Computed values

orthorhombic NiSe3Ta [Ama2, No. 40] / r2SCAN+rVV10 / mean interband ε2 from 800 to 2500 nm: 15
monoclinic double perovskite CaMoO6Sr2 / r2SCAN+rVV10 / bulk modulus: 130 GPa
orthorhombic CoS3Y [Pnma, No. 62] / r2SCAN / bulk over shear modulus: 1.86 / longitudinal sound speed: 6.02 km/s / transverse sound speed: 3.37 km/s / mean sound speed: 3.75 km/s / Debye temperature: 434 K / minimum lattice thermal conductivity: 1.1 W/(m K)
m-O2Zr, gallium–hafnium defect pair (Ga_Zr–Hf_Zr) / r2SCAN / lowest energy found relative to the nearest pair (charge -1, 4.56 Å apart): 0.01 eV
orthorhombic O4Ti2V [Fdd2, No. 43] / G0W0 from HSE06 / least direct gap within one spin by G0W0 from HSE06: 1.69 eV / splitting of the conduction edge between the spins by G0W0 from HSE06: 0.55 eV / band gap by G0W0 from HSE06: 1.44 eV / splitting of the valence edge between the spins by G0W0 from HSE06: 0.21 eV
monoclinic C4CrNb2Ta [C2/m, No. 12] / MS1 / magnetic moment: 0.23 μB per atom
monoclinic O3SbY3 [C2/m, No. 12], 300 K / r2SCAN / median speed (heat carriers along the best direction): 2.0 km/s / median lifetime (heat carriers along the best direction): 5.2 ps
rhombohedral Al9SrY2 [R-3m, No. 166] / r2SCAN / reflectance (450 nm): 62 % / reflectance (550 nm): 62 % / reflectance (633 nm): 67 % / reflectance (650 nm): 68 %
monoclinic CdK2N12 [C2/m, No. 12], n-type conduction / r2SCAN + spin-orbit coupling / Seebeck coefficient at 600 K (doping 1e+18 per cm³): -746 μV/K / Seebeck coefficient at 600 K (doping 1e+19 per cm³): -548 μV/K / Seebeck coefficient at 600 K (doping 1e+20 per cm³): -349 μV/K / Seebeck coefficient at 600 K (doping 1e+21 per cm³): -143 μV/K
monoclinic FeTe8Ti4 [C2/m, No. 12] / r2SCAN+rVV10 / log moment slope with log volume: 1.96 / hydrostatic bulk modulus: 45.8 GPa
triclinic C24H16Cl2CuN2O4 [P-1, No. 2] / HSE06 / calculated band gap: 3.03 eV
rhombohedral Ge4SeTe3 [R3m, No. 160] / r2SCAN+rVV10 shifted to the HSE06 gap / refractive index at 589 nm (across c): 4.65 / refractive index at 589 nm (along c): 5.15
Li2O2 [C2/m], (110) surface, ending in Li over O, from the bulk band edges / HSE06 / surface electron affinity: 0.49 eV
tetragonal Co2RhTi5Zr2 [P4/mbm, No. 127] / r2SCAN / quadrupole coupling size (Co): 83.0 MHz / highest NQR line (Co): 17.8 MHz / field gradient Vzz (Rh): -0.91 ×10²¹ V/m² / field gradient's asymmetry (Rh): 0.00
monoclinic AgAlBa [P21/c, No. 14] / r2SCAN / formation energy: -0.26 eV per atom
Lu(OH)2Cl [P21/m], at 300 K / r2SCAN+rVV10 / cubic forces at classical thermal displacements percent of harmonic: 17
Mo2C [P-31m], dilute Co solute / r2SCAN (remark: it replaces Mo) / heat of solution at saturation: 1.09 eV / change of volume: -3.3 Å³ per solute atom / solute moment: 1.5 μB
Ba3TiS5 [I4/mcm], Cr on Ti's site / r2SCAN+rVV10 with HSE06 band edges / emission width at 300 K (hole capture at charge -1): 0.41 eV
orthorhombic Al3BP3Sb [Amm2, No. 38] / SOGGA / longitudinal speed of sound in a polycrystal: 6.909 km/s / transverse speed of sound in a polycrystal: 3.892 km/s / elastic Debye temperature: 476.9 K
cubic IrKO6Rb2 [Fm-3m, No. 225] / r2SCAN / electron effective mass: 1.22 electron masses
cubic Hf4PRh12 [Im-3m, No. 229] / r2SCAN / interband ε2 (0.5 eV): 58 / interband ε2 (0.75 eV): 54 / interband ε2 (1 eV): 29 / interband ε2 (1.25 eV): 18 / interband ε2 (1.5 eV): 21 / interband ε2 (2 eV): 21
Ba2In2O5 [Pmm2] / r2SCAN shifted to the HSE06 gap / refractive index at 589 nm (along a): 2.14 / refractive index at 589 nm (along b): 2.20 / refractive index at 589 nm (along c): 2.16
orthorhombic AgScSrTe3 [Pnma, No. 62], tellurium vacancy, 4c site (0.4, 0.25, 0.06), most favorable growth conditions for this defect / r2SCAN+rVV10 with HSE06 band edges (remark: further charges may be stable) / formation energy with Fermi level at valence band top (charge +2): 1.77 eV
hexagonal Bi2Mg6Rh [P-62m, No. 189] / r2SCAN / unscreened plasma energy of free electrons: 4.29 eV / least unscreened plasma energy over polarisations: 4.13 eV / lowest plasmon: 13.01 eV / plasmonic quality −ε1/ε2 at 633 nm: 0.03 / sunlight absorbed by an opaque piece: 45 % / daylight through a 10 nm film: 28 %